r2SCAN gives tetragonal Ti$_5$TaSn$_2$ (P-4m2, no. 115) a density of states at the Fermi level of 1.00 per eV per atom.